{"formula": "Y4Ir3Au", "sg": "P4/mmm", "xc": "r2SCAN meta-GGA", "reflectance at a wavelength of 450 nm [%]": 37, "reflectance at a wavelength of 550 nm [%]": 42, "reflectance at a wavelength of 633 nm [%]": 56, "reflectance at a wavelength of 650 nm [%]": 58}
{"formula": "Zr₅CuAl₂", "sg": "Pbam", "xc": "r2SCAN meta-GGA", "reflectance at a wavelength of 450 nm [%]": 51, "reflectance at a wavelength of 550 nm [%]": 54, "reflectance at a wavelength of 633 nm [%]": 56, "reflectance at a wavelength of 650 nm [%]": 57}
{"formula": "SrZn3Al4", "sg": "P4/mmm", "xc": "r2SCAN meta-GGA", "reflectance at a wavelength of 450 nm [%]": 64, "reflectance at a wavelength of 550 nm [%]": 58, "reflectance at a wavelength of 633 nm [%]": 55, "reflectance at a wavelength of 650 nm [%]": 53}
{"formula": "Zr₂Pd₃Au₄", "sg": "C2/m", "xc": "r2SCAN meta-GGA", "reflectance at a wavelength of 450 nm [%]": 51, "reflectance at a wavelength of 550 nm [%]": 49, "reflectance at a wavelength of 633 nm [%]": 50, "reflectance at a wavelength of 650 nm [%]": 51}
{"formula": "ordered NiGa₀.₇₅Al₀.₂₅", "sg": "R3", "xc": "r2SCAN meta-GGA", "reflectance at a wavelength of 450 nm [%]": 49, "reflectance at a wavelength of 550 nm [%]": 55, "reflectance at a wavelength of 633 nm [%]": 52, "reflectance at a wavelength of 650 nm [%]": 50}
{"formula": "Sc7Ir2S2", "sg": "Imm2", "xc": "r2SCAN meta-GGA", "reflectance at a wavelength of 450 nm [%]": 34, "reflectance at a wavelength of 550 nm [%]": 40, "reflectance at a wavelength of 633 nm [%]": 47, "reflectance at a wavelength of 650 nm [%]": 47}
{"formula": "Sr₂IrSbN", "sg": "P4/mmm", "xc": "r²SCAN+rVV10", "reflectance at a wavelength of 450 nm [%]": 40, "reflectance at a wavelength of 550 nm [%]": 47, "reflectance at a wavelength of 633 nm [%]": 49, "reflectance at a wavelength of 650 nm [%]": 50}
{"formula": "SrMg3Ag9", "sg": "C2/m", "xc": "r2SCAN meta-GGA", "reflectance at a wavelength of 450 nm [%]": 83, "reflectance at a wavelength of 550 nm [%]": 85, "reflectance at a wavelength of 633 nm [%]": 86, "reflectance at a wavelength of 650 nm [%]": 86}
{"formula": "BaCa5Mg4", "sg": "P4/mmm", "xc": "r2SCAN meta-GGA", "reflectance at a wavelength of 450 nm [%]": 57, "reflectance at a wavelength of 550 nm [%]": 61, "reflectance at a wavelength of 633 nm [%]": 64, "reflectance at a wavelength of 650 nm [%]": 64}
{"formula": "Mg₂Pd₆B", "sg": "P4/mmm", "xc": "r2SCAN meta-GGA", "reflectance at a wavelength of 450 nm [%]": 58, "reflectance at a wavelength of 550 nm [%]": 63, "reflectance at a wavelength of 633 nm [%]": 64, "reflectance at a wavelength of 650 nm [%]": 65}
{"formula": "Hf₂Co₃Ir", "sg": "R3̄m", "xc": "r2SCAN meta-GGA", "reflectance at a wavelength of 450 nm [%]": 57, "reflectance at a wavelength of 550 nm [%]": 59, "reflectance at a wavelength of 633 nm [%]": 60, "reflectance at a wavelength of 650 nm [%]": 60}
{"formula": "La3Pd2Pt2Ge4", "sg": "Immm", "xc": "r2SCAN meta-GGA", "reflectance at a wavelength of 450 nm [%]": 38, "reflectance at a wavelength of 550 nm [%]": 37, "reflectance at a wavelength of 633 nm [%]": 42, "reflectance at a wavelength of 650 nm [%]": 44}
{"formula": "Ti2CrCo", "sg": "Fm-3m", "xc": "r2SCAN meta-GGA", "reflectance at a wavelength of 450 nm [%]": 48, "reflectance at a wavelength of 550 nm [%]": 49, "reflectance at a wavelength of 633 nm [%]": 57, "reflectance at a wavelength of 650 nm [%]": 59}
{"formula": "Mg2PdSi2", "sg": "C2/m", "xc": "r2SCAN meta-GGA", "reflectance at a wavelength of 450 nm [%]": 52, "reflectance at a wavelength of 550 nm [%]": 45, "reflectance at a wavelength of 633 nm [%]": 45, "reflectance at a wavelength of 650 nm [%]": 45}
{"formula": "MoMnB₂", "sg": "Amm2", "xc": "r2SCAN meta-GGA", "reflectance at a wavelength of 450 nm [%]": 54, "reflectance at a wavelength of 550 nm [%]": 58, "reflectance at a wavelength of 633 nm [%]": 57, "reflectance at a wavelength of 650 nm [%]": 57}
{"formula": "Ca₂Pd₄Sb₃", "sg": "Cmce", "xc": "r2SCAN meta-GGA", "reflectance at a wavelength of 450 nm [%]": 40, "reflectance at a wavelength of 550 nm [%]": 46, "reflectance at a wavelength of 633 nm [%]": 52, "reflectance at a wavelength of 650 nm [%]": 53}
{"formula": "Sr₃Pd₂O₅", "sg": "Immm", "xc": "r2SCAN meta-GGA", "reflectance at a wavelength of 450 nm [%]": 20, "reflectance at a wavelength of 550 nm [%]": 26, "reflectance at a wavelength of 633 nm [%]": 25, "reflectance at a wavelength of 650 nm [%]": 24}
{"formula": "BaSr2Pt", "sg": "Cmcm", "xc": "r²SCAN+rVV10", "reflectance at a wavelength of 450 nm [%]": 37, "reflectance at a wavelength of 550 nm [%]": 54, "reflectance at a wavelength of 633 nm [%]": 55, "reflectance at a wavelength of 650 nm [%]": 55}
{"formula": "SrIr₂GeAs", "sg": "I4mm", "xc": "r2SCAN meta-GGA", "reflectance at a wavelength of 450 nm [%]": 40, "reflectance at a wavelength of 550 nm [%]": 44, "reflectance at a wavelength of 633 nm [%]": 48, "reflectance at a wavelength of 650 nm [%]": 49}
{"formula": "LaPd₅Sb₂", "sg": "Immm", "xc": "r2SCAN meta-GGA", "reflectance at a wavelength of 450 nm [%]": 44, "reflectance at a wavelength of 550 nm [%]": 47, "reflectance at a wavelength of 633 nm [%]": 52, "reflectance at a wavelength of 650 nm [%]": 53}
{"formula": "Nb₂MoCo", "sg": "P4/mmm", "xc": "r2SCAN meta-GGA", "reflectance at a wavelength of 450 nm [%]": 60, "reflectance at a wavelength of 550 nm [%]": 63, "reflectance at a wavelength of 633 nm [%]": 64, "reflectance at a wavelength of 650 nm [%]": 64}
{"formula": "Ba4Rh2Ag5", "sg": "P2/m", "xc": "r2SCAN meta-GGA", "reflectance at a wavelength of 450 nm [%]": 44, "reflectance at a wavelength of 550 nm [%]": 48, "reflectance at a wavelength of 633 nm [%]": 48, "reflectance at a wavelength of 650 nm [%]": 48}
{"formula": "C15 PrOs₂", "xc": "r2SCAN meta-GGA", "reflectance at a wavelength of 450 nm [%]": 71, "reflectance at a wavelength of 550 nm [%]": 65, "reflectance at a wavelength of 633 nm [%]": 74, "reflectance at a wavelength of 650 nm [%]": 75}
{"formula": "anticotunnite dimagnesium silicide", "xc": "r2SCAN meta-GGA", "reflectance at a wavelength of 450 nm [%]": 63, "reflectance at a wavelength of 550 nm [%]": 57, "reflectance at a wavelength of 633 nm [%]": 55, "reflectance at a wavelength of 650 nm [%]": 55}